Within r²SCAN, PdPtZn3Sn2 (P63/mmc) is found to have an average QTAIM charge of Pd of -0.85 e, an average QTAIM charge of Pt of -1.29 e, an average QTAIM charge of Zn of 0.38 e and an average QTAIM charge of Sn of 0.50 e.

Rh3CuGa4 (I4/mmm, #139) was studied in r²SCAN, where its average QTAIM charge of Rh equals -0.69 e, its average QTAIM charge of Cu equals -0.05 e and its average QTAIM charge of Ga equals 0.53 e.

Within r²SCAN, V4RuRh4 (I4/mmm, #139) is found to have an average QTAIM charge of V of 0.91 e, an average QTAIM charge of Ru of -0.40 e and an average QTAIM charge of Rh of -0.81 e.

Within r²SCAN, SrIr4Si3 (P4/mmm, #123) is found to have an average QTAIM charge of Sr of 1.37 e, an average QTAIM charge of Ir of -1.26 e and an average QTAIM charge of Si of 1.22 e.

In3Ga8 (Immm, #71) was studied in r²SCAN, where its average QTAIM charge of In equals 0.32 e and its average QTAIM charge of Ga equals -0.12 e.